{"formula": "X2-lutetium oxyorthosilicate", "sg": "C2/c", "case": "hole-type charge carriers", "xc": "r2SCAN+SOC", "Seebeck coefficient (1e+18 cm⁻³ doping, 600 K) [μV/K]": 755, "Seebeck coefficient (1e+19 cm⁻³ doping, 600 K) [μV/K]": 556, "Seebeck coefficient (1e+20 cm⁻³ doping, 600 K) [μV/K]": 357, "Seebeck coefficient (1e+21 cm⁻³ doping, 600 K) [μV/K]": 147}
{"formula": "Rb₂LiSbF₆", "sg": "Fm3̄m", "xc": "HSE06", "computed minimum direct energy gap [eV]": 5.78, "computed SOC-corrected band gap [eV]": 5.07, "computed min. direct gap (incl. SOC) [eV]": 5.62}
{"formula": "Ni₃PdSe₆", "sg": "R3", "xc": "r2SCAN", "formation enthalpy [eV per atom]": -0.30}
{"formula": "NiZnAs", "sg": "P4/nmm", "xc": "MS1", "remark": "doubtful: it includes the strain energy of another functional's geometry", "formation enthalpy [eV per atom]": -0.23}
{"formula": "ZnWN₂", "sg": "P6₃mc", "xc": "r2SCANh", "computed electronic band gap [eV]": 0.44}
{"formula": "Pd₄AuSn", "sg": "C2/m", "xc": "r2SCAN", "color coordinate L*": 81, "colour parameter a*": 1, "b*": 6, "chroma in the CIE L*a*b* colour space": 6}
{"formula": "Mo₂SeS₃", "sg": "Pnma", "case": "Hᵢ defect", "xc": "the study of a defect in HSE06 (with r2SCAN+rVV10's lattice and size correction)", "E_C − E_D (HSE06) [eV]": 0.39, "E_A − E_VBM of the defect (HSE06) [eV]": 1.19, "deepest defect level from the nearest band edge (HSE06) [eV]": 0.39, "H⁺ interstitial formation energy at the valence band edge with respect to gas-phase H₂ (HSE06 hybrid functional) [eV]": 1.28}
{"formula": "cinnabar-type HgSe", "sg": "P3221", "case": "electrons", "xc": "HSE06+SOC", "Seebeck coefficient (1e+18 cm⁻³ doping, 600 K) [μV/K]": -475, "Seebeck coefficient (1e+19 cm⁻³ doping, 600 K) [μV/K]": -279, "Seebeck coefficient (1e+20 cm⁻³ doping, 600 K) [μV/K]": -102}